DFT results

Crystal  Theory  Remark  Result
melt-quenched amorphous (In2O3)0.407(Al2O3)0.22(SnO2)0.374  r²SCAN+rVV10  a learned potential made the glass  harmonic phonon specific heat at 500 K 0.490 J g⁻¹ K⁻¹; harmonic phonon specific heat at 600 K 0.508 J g⁻¹ K⁻¹
melt-quenched amorphous In20As8Te72 (at.%)  r²SCAN+rVV10  a learned potential made the glass  harmonic phonon specific heat at 500 K 0.205 J g⁻¹ K⁻¹; harmonic phonon specific heat at 600 K 0.205 J g⁻¹ K⁻¹
a-Fe63Si14B5P18 (at.%)  r2SCAN  a learned potential made the glass  harmonic phonon specific heat at 500 K 0.524 J g⁻¹ K⁻¹; harmonic phonon specific heat at 600 K 0.532 J g⁻¹ K⁻¹
melt-quenched amorphous Ge23Te40Se37 (at.%)  r²SCAN+rVV10  a learned potential made the glass  harmonic phonon specific heat at 100 K 0.190 J g⁻¹ K⁻¹; harmonic phonon specific heat at 150 K 0.220 J g⁻¹ K⁻¹; harmonic phonon specific heat at 200 K 0.234 J g⁻¹ K⁻¹; harmonic phonon specific heat at 250 K 0.242 J g⁻¹ K⁻¹; harmonic phonon specific heat at 300 K 0.246 J g⁻¹ K⁻¹; harmonic phonon specific heat at 400 K 0.251 J g⁻¹ K⁻¹
melt-quenched amorphous Ge42Te20S38 (at.%)  r²SCAN+rVV10  a learned potential made the glass  harmonic phonon specific heat at 500 K 0.355 J g⁻¹ K⁻¹; harmonic phonon specific heat at 600 K 0.358 J g⁻¹ K⁻¹
melt-quenched amorphous Sb7Te43S50 (at.%)  r²SCAN+rVV10  a learned potential made the glass  harmonic phonon specific heat at 100 K 0.216 J g⁻¹ K⁻¹; harmonic phonon specific heat at 150 K 0.254 J g⁻¹ K⁻¹; harmonic phonon specific heat at 200 K 0.275 J g⁻¹ K⁻¹; harmonic phonon specific heat at 250 K 0.287 J g⁻¹ K⁻¹; harmonic phonon specific heat at 300 K 0.294 J g⁻¹ K⁻¹; harmonic phonon specific heat at 400 K 0.302 J g⁻¹ K⁻¹
amorphous Mo58N24Si12B6  r2SCAN  a learned potential made the glass  harmonic phonon specific heat at 500 K 0.365 J g⁻¹ K⁻¹; harmonic phonon specific heat at 600 K 0.373 J g⁻¹ K⁻¹
melt-quenched amorphous (In2O3)0.258(SnO2)0.403(ZnO)0.34  r²SCAN+rVV10  a learned potential made the glass  harmonic phonon specific heat at 100 K 0.174 J g⁻¹ K⁻¹; harmonic phonon specific heat at 150 K 0.252 J g⁻¹ K⁻¹; harmonic phonon specific heat at 200 K 0.313 J g⁻¹ K⁻¹; harmonic phonon specific heat at 250 K 0.357 J g⁻¹ K⁻¹; harmonic phonon specific heat at 300 K 0.388 J g⁻¹ K⁻¹; harmonic phonon specific heat at 400 K 0.427 J g⁻¹ K⁻¹
melt-quenched amorphous (SiO2)0.542(BaO)0.328(Nb2O5)0.13  r²SCAN+rVV10  a learned potential made the glass  harmonic phonon specific heat at 100 K 0.211 J g⁻¹ K⁻¹; harmonic phonon specific heat at 150 K 0.300 J g⁻¹ K⁻¹; harmonic phonon specific heat at 200 K 0.368 J g⁻¹ K⁻¹; harmonic phonon specific heat at 250 K 0.423 J g⁻¹ K⁻¹; harmonic phonon specific heat at 300 K 0.467 J g⁻¹ K⁻¹; harmonic phonon specific heat at 400 K 0.530 J g⁻¹ K⁻¹
melt-quenched amorphous (In2O3)0.219(MgO)0.387(ZnO)0.323(Ga2O3)0.071  r²SCAN+rVV10  a learned potential made the glass  harmonic phonon specific heat at 500 K 0.559 J g⁻¹ K⁻¹; harmonic phonon specific heat at 600 K 0.575 J g⁻¹ K⁻¹
amorphous Sn38Ga32In30 oxide  r²SCAN+rVV10  a learned potential made the glass  harmonic phonon specific heat at 100 K 0.168 J g⁻¹ K⁻¹; harmonic phonon specific heat at 150 K 0.249 J g⁻¹ K⁻¹; harmonic phonon specific heat at 200 K 0.313 J g⁻¹ K⁻¹; harmonic phonon specific heat at 250 K 0.360 J g⁻¹ K⁻¹; harmonic phonon specific heat at 300 K 0.395 J g⁻¹ K⁻¹; harmonic phonon specific heat at 400 K 0.440 J g⁻¹ K⁻¹
amorphous Ge29Sb12Se37S22  r²SCAN+rVV10  a learned potential made the glass  harmonic phonon specific heat at 100 K 0.226 J g⁻¹ K⁻¹; harmonic phonon specific heat at 150 K 0.275 J g⁻¹ K⁻¹; harmonic phonon specific heat at 200 K 0.301 J g⁻¹ K⁻¹; harmonic phonon specific heat at 250 K 0.315 J g⁻¹ K⁻¹; harmonic phonon specific heat at 300 K 0.324 J g⁻¹ K⁻¹; harmonic phonon specific heat at 400 K 0.333 J g⁻¹ K⁻¹